DFT results

At the r²SCAN+rVV10 level, graphite/ZrS₂ monolayer shows an unrelaxed separation energy per unit area of 0.309 J m⁻², a height of the monolayer above the substrate surface of 3.36 Å, a WF of the contact of 4.35 eV and a change in E_vac after adding the 2D layer of 0.963 eV.

According to r²SCAN+rVV10, RuAl(110)/MoSi₂N₄ monolayer has an unrelaxed separation energy per unit area of 0.415 J m⁻², a height of the monolayer above the substrate surface of 3.32 Å, a WF of the contact of 4.880 eV and a change in E_vac after adding the 2D layer of -0.761 eV.

According to r²SCAN+rVV10, TaSe₂/phosphorene monolayer has an unrelaxed separation energy per unit area of 0.307 J m⁻², a height of the monolayer above the substrate surface of 3.41 Å, a WF of the contact of 5.60 eV and a change in E_vac after adding the 2D layer of -0.357 eV.

According to r²SCAN+rVV10, Pb(111)/WSi₂N₄ monolayer has an unrelaxed separation energy per unit area of 0.315 J m⁻², a height of the monolayer above the substrate surface of 3.58 Å, a WF of the contact of 3.80 eV and a change in E_vac after adding the 2D layer of -0.300 eV.